First-principles data

Task: estimate the optB86b-vdW result for NaTlO (C2/m).
Answer: unit cell volume 228.2 Å³, number of formula units Z 4 and volume per atom 19.02 Å³

Task: estimate the r2SCAN result for PtNiSi2 (Pmc21).
Answer: unit cell volume 107.7 Å³ and number of formula units Z 2

Q: What does PBEsol give for the Au-Zn-Ga compound Au2ZnGa2 (#164)?
A: The unit cell volume is 88.05 Å³, the number of atoms in the cell is 5 and the volume per atom is 17.61 Å³.

Q: What does rigid-ion Morse (force field) give for the cobalt magnesium oxide CoMg5O6 (#156)?
A: The unit cell volume is 144.6 Å³ and the number of formula units Z is 1.

Q: What does r2SCAN give for Pt3Ti3Si2Ge (#174)?
A: The unit cell volume is 135.8 Å³ and the number of atoms in the cell is 9.

Task: estimate the LDA result for Ti3S5Se (#146).
Answer: unit cell volume (hexagonal axes, 27 atoms) 478.8 Å³

Q: What does r²SCAN+rVV10 give for the gadolinium nitride GdN (#225)?
A: The unit cell volume (8 atoms) is 121.9 Å³.

Q: What does r²SCAN+rVV10 give for the zirconium vanadium nitride Zr2VN3 (#12)?
A: The unit cell volume (12 atoms) is 135.1 Å³ and the volume per atom is 11.26 Å³.

Q: What does PBEsol give for WMoCuYO8 (#1)?
A: The unit cell volume (Z = 1) is 150.9 Å³.

Task: estimate the AM05 result for calcite-type VBO3.
Answer: unit cell volume (hexagonal axes, 30 atoms) 264.3 Å³ and volume per atom 8.810 Å³

Task: estimate the HISS result for AlGaNAs (Pmc21).
Answer: unit cell volume 125.4 Å³ and number of formula units Z 2

Q: What does PBEsol give for alpha-PbCsBr3?
A: The unit cell volume (5 atoms) is 201.5 Å³.

Task: estimate the PBE+D3(BJ) result for WSSe (P-6m2).
Answer: unit cell volume (Z = 2) 111.5 Å³

Task: estimate the r2SCAN result for BeSiP2 (#122).
Answer: unit cell volume (Z = 4) 267.2 Å³

Task: estimate the HSE06 result for the Rb-Sr-Bi compound RbSrBi (#129).
Answer: unit cell volume (Z = 2) 294.4 Å³

Task: estimate the PBE result for TlCs2SbBr6 (#225).
Answer: unit cell volume (40 atoms) 1713 Å³